MnTaO₄ (space group P1̄) / r²SCAN+U / ΔE to next VB (same spin) 0.15 eV
Ca3MnO4 (space group C2/m) / r²SCAN+U / ΔE to next VB (same spin) 0.01 eV
MnAlCl₅ (space group C2/c) / r²SCAN+U+rVV10 / ΔE to next VB (same spin) 0.32 eV
Gd₆NiCl₁₀ (space group P1̄) / r²SCAN+rVV10 / ΔE to next VB (same spin) 0.13 eV
Ba2AlCr2F11 (space group P32) / r²SCAN+U / ΔE to next VB (same spin) 0.00 eV / absolute VBM↑–VBM↓ separation 0.01 eV
pyrite-type manganese diselenide (space group Pa3̄) / DFT-r2SCAN / ΔE to next VB (same spin) 0.28 eV
Li₃Mg₂ReO₆ (space group C2/m) / DFT-r2SCAN / ΔE to next VB (same spin) 0.00 eV
MgNi₂AsO₆ (space group P1) / r²SCAN+U / ΔE to next VB (same spin) 0.28 eV
Na₄Ni₇(PO₄)₆ (space group Cm) / r²SCAN+U / ΔE to next VB (same spin) 0.00 eV
FeGa₂Se₄ (space group I4̄) / DFT-r2SCAN / ΔE to next VB (same spin) 0.78 eV
NiFe₃Cr₂(PO₄)₆ (space group P1) / r²SCAN+U / ΔE to next VB (same spin) 0.01 eV
RbPt(SO4)2 (space group P-1) / DFT-r2SCAN / ΔE to next VB (same spin) 0.12 eV